Formula	Theory	Remark	Total density of states (TDOS) at EF [per eV per atom]	Unrenormalised electronic heat capacity coefficient [×10⁻⁴ k_B/K per atom]
melt-quenched amorphous Pd80Si20 (at.%)	r2SCAN	a learned potential made the glass	0.41	1.15